Computed values

At the r2SCAN level, Ga3La2Ge4 [Cmce] shows a mean Bader charge (La) of 1.45 e, a mean Bader charge (Ga) of 0.09 e and a mean Bader charge (Ge) of -0.80 e. At the r2SCAN level, AlNbZr2 [Cmcm] shows a mean Bader charge (Zr) of 0.81 e, a mean Bader charge (Nb) of -0.60 e and a mean Bader charge (Al) of -1.01 e. According to r2SCAN, TiZrMgSc [P4mm] has a mean Bader charge (Sc) of 0.90 e, a mean Bader charge (Mg) of 0.31 e, a mean Bader charge (Zr) of -0.77 e and a mean Bader charge (Ti) of -0.44 e. According to r2SCAN, ZrAs2O7 [P2_1/c] has a mean Bader charge (Zr) of 2.81 e, a mean Bader charge (As) of 2.92 e and a mean Bader charge (O) of -1.24 e. At the r2SCAN level, Sr2YBiO6 [P21/c] shows a mean Bader charge (Sr) of 1.62 e, a mean Bader charge (Y) of 2.22 e, a mean Bader charge (Bi) of 2.60 e and a mean Bader charge (O) of -1.34 e. At the r2SCAN level, SnMgPr [I4/mmm] shows a mean Bader charge (Pr) of 1.30 e, a mean Bader charge (Mg) of 1.05 e and a mean Bader charge (Sn) of -2.35 e. According to r2SCAN, BaCu2Si2 [I4/mmm] has a mean Bader charge (Ba) of 1.20 e, a mean Bader charge (Cu) of -0.17 e and a mean Bader charge (Si) of -0.42 e. According to r2SCAN, Ga4AgMg3 [Immm] has a mean Bader charge (Mg) of 1.52 e, a mean Bader charge (Ag) of -0.58 e and a mean Bader charge (Ga) of -0.99 e. At the r2SCAN level, Sr2Ag3RuO6 [C2/m] shows a mean Bader charge (Ag) of 0.49 e, a mean Bader charge (Sr) of 1.61 e, a mean Bader charge (Ru) of 2.14 e and a mean Bader charge (O) of -1.14 e. At the r2SCAN level, SrAuAl6 [P4/mmm] shows a mean Bader charge (Sr) of 1.31 e, a mean Bader charge (Au) of -3.61 e and a mean Bader charge (Al) of 0.38 e. At the r2SCAN level, Bi2PtPd4 [C2/m] shows a mean Bader charge (Pd) of -0.21 e, a mean Bader charge (Pt) of -0.47 e and a mean Bader charge (Bi) of 0.65 e. At the r2SCAN level, Ga2Au6Cu3 [P-1] shows a mean Bader charge (Cu) of 0.27 e, a mean Bader charge (Au) of -0.35 e and a mean Bader charge (Ga) of 0.64 e. At the r2SCAN level, Mn3Ni2 [P4/mmm] shows a mean Bader charge (Mn) of 0.41 e and a mean Bader charge (Ni) of -0.61 e. At the r²SCAN+rVV10 level, C5H8ClN5O6 [P-1] shows a mean Bader charge (C) of 1.24 e, a mean Bader charge (H) of 0.48 e, a mean Bader charge (O) of -1.12 e, a mean Bader charge (N) of -1.33 e and a mean Bader charge (Cl) of 3.32 e. At the r2SCAN level, GaAgSrF6 [P-31c] shows a mean Bader charge (Ag) of 0.81 e, a mean Bader charge (Sr) of 1.75 e, a mean Bader charge (Ga) of 2.18 e and a mean Bader charge (F) of -0.79 e. At the r2SCAN level, NASICON-type TlTi2P3O12 shows a mean Bader charge (Tl) of 0.87 e, a mean Bader charge (Ti) of 2.48 e, a mean Bader charge (P) of 3.91 e and a mean Bader charge (O) of -1.46 e. According to r2SCAN, Os4TaTi5 [P4/mmm] has a mean Bader charge (Ti) of 1.42 e, a mean Bader charge (Ta) of -0.67 e and a mean Bader charge (Os) of -1.60 e. At the r²SCAN+rVV10 level, AgTe [C2/m] shows a mean Bader charge (Ag) of 0.19 e and a mean Bader charge (Te) of -0.19 e. At the r²SCAN+rVV10 level, SnPmCsS3 [P2_1/m] shows a mean Bader charge (Cs) of 0.82 e, a mean Bader charge (Pm) of 1.94 e, a mean Bader charge (Sn) of 0.87 e and a mean Bader charge (S) of -1.21 e. According to r²SCAN+rVV10, Ba3Mg2Bi4 [C2/m] has a mean Bader charge (Ba) of 1.26 e, a mean Bader charge (Mg) of 1.45 e and a mean Bader charge (Bi) of -1.67 e. At the r2SCAN level, HfCu2Au2 [R-3m] shows a mean Bader charge (Hf) of 1.82 e, a mean Bader charge (Cu) of -0.07 e and a mean Bader charge (Au) of -0.84 e. At the r2SCAN level, SnTiY2O7 [Imma] shows a mean Bader charge (Y) of 2.28 e, a mean Bader charge (Ti) of 2.39 e, a mean Bader charge (Sn) of 2.59 e and a mean Bader charge (O) of -1.36 e. According to r2SCAN, Cu3Zn2 [R-3m] has a mean Bader charge (Cu) of -0.07 e and a mean Bader charge (Zn) of 0.11 e. According to r2SCAN, Ga2Co2Mg [P4/m] has a mean Bader charge (Mg) of 1.57 e, a mean Bader charge (Co) of -0.59 e and a mean Bader charge (Ga) of -0.20 e.